Computed values

| crystal | space group | functional | result |
|---|---|---|---|
| ThCoC2 | Amm2, no. 38 | r²SCAN | unit-cell volume 105.0 Å³; number of atoms in the cell 8; volume per atom 13.13 Å³ |
| CsCl-type PdAl | - | rMS-RPBEl | conventional cell volume 28.63 Å³; number of atoms in the cell 2 |